Computed values

Y3Ni7B2 (space group R-3m) | r²SCAN | unit cell volume (hexagonal axes, Z = 3): 472.7 Å³
Si2GeSn (space group #42) | PET-OMat-S (machine-learned potential) | unit cell volume: 417.5 Å³ | number of formula units Z: 4
Ta7W (space group #115) | PET-OMAD-S (machine-learned potential) | unit cell volume (Z = 1): 141.5 Å³
SrAgGe2 (space group #62) | r²SCAN | unit cell volume: 369.1 Å³ | number of atoms in the cell: 16 | volume per atom: 23.07 Å³
Cu2ZnI4 (space group #111) | GFN1-xTB (tight binding) | unit cell volume (Z = 1): 229.6 Å³
La8Sc7VO24 (space group #2) | HSE | unit cell volume: 524.0 Å³ | number of atoms in the cell: 40
VSnS4 (space group #65) | GGA-PBE | unit cell volume: 257.5 Å³ | number of atoms in the cell: 12 | volume per atom: 21.46 Å³
SnGe (space group P63/mmc) | GGA-PBE | unit cell volume: 100.6 Å³ | number of atoms in the cell: 4
Ti3Ir2ZnGaAl2 (space group #38) | GGA-PBEsol | unit cell volume (18 atoms): 267.5 Å³
Ca3V5O12 (space group #230) | r²SCAN | unit cell volume (160 atoms): 1907 Å³ | volume per atom: 11.92 Å³
CsAuF4 (space group #71) | r²SCAN | unit cell volume (24 atoms): 453.5 Å³ | volume per atom: 18.90 Å³
Pb2HgSeTe2 (space group #44) | r²SCAN | unit cell volume (Z = 2): 371.4 Å³